Mg3Mn2O5 (No. 166) / r2SCAN+U / total spin moment: 0.00 μB per formula unit
RaUO4 (No. 166) / r2SCAN+rVV10 / total spin moment: 0.00 μB per formula unit
La2FeAlO6 (No. 225) / DFT (PBE) (remark: another spin order may be lower) / total spin moment: 4.94 μB per formula unit
Gd3S2F4 (No. 139) / PBEsol+SOC (remark: another spin order may be lower) / total spin moment: 20.19 μB per formula unit
SmP3O9 (No. 20) / DFT (r2SCAN) (remark: 4f moments left out) / total spin moment: 0.00 μB per formula unit
FeSnSe3 (P-1) / r2SCAN+rVV10 / total spin moment: 0.00 μB per formula unit
Be2PH2Cl3 (No. 5) / DFT (r2SCAN) / total spin moment: 0.00 μB per formula unit
Cs2Sn2O3 (No. 15) / r2SCAN+rVV10 / total spin moment: 0.00 μB per formula unit
Ca2PdSi (Amm2) / DFT (r2SCAN) / total spin moment: 0.00 μB per formula unit
Sr2CdAs2 (No. 36) / DFT (r2SCAN) / total spin moment: 0.00 μB per formula unit
KRu11O44(IO3) (P1) / optB86b-vdW / total spin moment: 0.00 μB per formula unit
MgZn2-type EuMg2 / DFT (PBE) / total spin moment: 0.00 μB per formula unit
Li4MgO3 (No. 20) / DFT (r2SCAN) / total spin moment: 0.00 μB per formula unit
Ca2CuSe3 (No. 14) / DFT (r2SCAN) / total spin moment: 0.00 μB per formula unit
Zr5FeSn3 (P63/mcm) / DFT (r2SCAN) / total spin moment: 1.14 μB per formula unit
Be2ReO3(CN)3 (No. 146) / DFT (r2SCAN) / total spin moment: 0.00 μB per formula unit